Within DFT (r2SCAN), tetragonal LaPdSc$_{2}$ [P4/mmm, No. 123] is found to have an occupation n_4d per Pd atom of 9.3 and an occupied Pd 4d band centre relative to E$_{F}$ of -3.61 eV.
orthorhombic InPd$_{5}$Y$_{12}$ [Immm, No. 71] was studied in DFT (r2SCAN), where its occupation n_5p per In atom equals 2.7 and its occupied In 5p band centre relative to E$_{F}$ equals -1.63 eV.
tetragonal Al$_{2}$CrMn [P4mm, No. 99] was studied in DFT (r2SCAN), where its occupation n_3d per Cr atom equals 5.2, its occupied Cr 3d band centre relative to E$_{F}$ equals -2.39 eV, its occupation n_3d per Mn atom equals 5.7, its occupied Mn 3d band centre relative to E$_{F}$ equals -2.93 eV, its occupation n_3p per Al atom equals 2.3 and its occupied Al 3p band centre relative to E$_{F}$ equals -4.15 eV.
Within DFT (r2SCAN), orthorhombic CaNaO$_{4}$Pa [Imma, No. 74] is found to have an occupation n_6d per Pa atom of 1.6, a mean energy of the filled protactinium 6d states measured from the valence band edge of -2.60 eV, an occupation n_5f per Pa atom of 1.5, a mean energy of the filled protactinium 5f states measured from the valence band edge of -1.32 eV, an occupation n_2p per O atom of 4.9 and a mean energy of the filled oxygen 2p states measured from the valence band edge of -1.65 eV.
hexagonal LaNi$_{4}$Sn$_{2}$Y [P$\bar{6}$m2, No. 187] was studied in DFT (r2SCAN), where its occupation n_5d per La atom equals 2.2, its occupied La 5d band centre relative to E$_{F}$ equals -2.32 eV, its occupation n_4f per La atom equals 0.2, its occupied La 4f band centre relative to E$_{F}$ equals -1.60 eV, its occupation n_4d per Y atom equals 2.1 and its occupied Y 4d band centre relative to E$_{F}$ equals -2.53 eV.
triclinic AgCuF$_{8}$Na$_{2}$ [P$\bar{1}$, No. 2] was studied in DFT (r2SCAN), where its occupation n_4d per Ag atom equals 8.9, its mean energy of the filled silver 4d states measured from the valence band edge equals -3.15 eV, its occupation n_3d per Cu atom equals 8.8, its mean energy of the filled copper 3d states measured from the valence band edge equals -2.29 eV, its occupation n_2p per F atom equals 5.6 and its mean energy of the filled fluorine 2p states measured from the valence band edge equals -2.27 eV.
Zn2Ni9O13 [C2/m] was studied in r2SCAN+U, where its occupation n_3d per Zn atom equals 9.9, its occupied Zn 3d band centre relative to E$_{F}$ equals -5.11 eV, its occupation n_3d per Ni atom equals 8.2, its occupied Ni 3d band centre relative to E$_{F}$ equals -3.15 eV, its occupation n_2p per O atom equals 5.1 and its occupied O 2p band centre relative to E$_{F}$ equals -3.52 eV.
orthorhombic CdRb$_{3}$Sn$_{4}$ [Pmmn, No. 59] was studied in DFT (r2SCAN), where its occupation n_4p per Rb atom equals 6.0, its occupied Rb 4p band centre relative to E$_{F}$ equals -13.25 eV, its occupation n_4d per Cd atom equals 10, its occupied Cd 4d band centre relative to E$_{F}$ equals -9.66 eV, its occupation n_5s per Sn atom equals 1.7 and its occupied Sn 5s band centre relative to E$_{F}$ equals -7.26 eV.
monoclinic HgISb [C2/m, No. 12] was studied in r2SCAN+rVV10, where its occupation n_5d per Hg atom equals 9.9, its mean energy of the filled mercury 5d states measured from the valence band edge equals -6.90 eV, its occupation n_5s per Sb atom equals 1.9, its mean energy of the filled antimony 5s states measured from the valence band edge equals -8.63 eV, its occupation n_5p per Sb atom equals 3.3 and its mean energy of the filled antimony 5p states measured from the valence band edge equals -2.31 eV.
tetragonal Al$_{5}$CuPd$_{4}$ [P4/mmm, No. 123] was studied in DFT (r2SCAN), where its occupation n_4d per Pd atom equals 9.4, its occupied Pd 4d band centre relative to E$_{F}$ equals -4.19 eV, its occupation n_3d per Cu atom equals 9.7, its occupied Cu 3d band centre relative to E$_{F}$ equals -4.17 eV, its occupation n_3p per Al atom equals 2.3 and its occupied Al 3p band centre relative to E$_{F}$ equals -4.40 eV.
Ta2O5 [C2/m] was studied in DFT (r2SCAN), where its occupation n_5d per Ta atom equals 2.3, its mean energy of the filled tantalum 5d states measured from the valence band edge equals -4.08 eV, its occupation n_2p per O atom equals 4.9 and its mean energy of the filled oxygen 2p states measured from the valence band edge equals -2.78 eV.
Within r2SCAN+U, monoclinic F$_{10}$Pu$_{3}$Rb [C2/m, No. 12] is found to have an occupation n_4p per Rb atom of 5.9, a mean energy of the filled rubidium 4p states measured from the valence band edge of -10.95 eV, an occupation n_6d per Pu atom of 0.9, a mean energy of the filled plutonium 6d states measured from the valence band edge of -6.31 eV, an occupation n_5f per Pu atom of 5.2 and a mean energy of the filled plutonium 5f states measured from the valence band edge of -0.83 eV.
MoFe14Ge [Cmmm] was studied in DFT (r2SCAN), where its occupation n_4p per Ge atom equals 3.4 and its occupied Ge 4p band centre relative to E$_{F}$ equals -4.60 eV.
monoclinic Cl$_{4}$F$_{2}$NpRb$_{2}$ [C2/m, No. 12] was studied in r2SCAN+U, where its occupation n_4p per Rb atom equals 6.0, its mean energy of the filled rubidium 4p states measured from the valence band edge equals -9.06 eV, its occupation n_6d per Np atom equals 1.4, its mean energy of the filled neptunium 6d states measured from the valence band edge equals -3.01 eV, its occupation n_5f per Np atom equals 3.7 and its mean energy of the filled neptunium 5f states measured from the valence band edge equals -0.78 eV.
Within r2SCAN+rVV10, tetragonal MnRbTe$_{2}$ [I$\bar{4}$m2, No. 119] is found to have an occupation n_5p per Te atom of 4.9 and an occupied Te 5p band centre relative to E$_{F}$ of -1.86 eV.
Within DFT (r2SCAN), Rh5Cu2SiB2 [P4/mbm] is found to have an occupation n_2p per B atom of 2.3 and an occupied B 2p band centre relative to E$_{F}$ of -4.85 eV.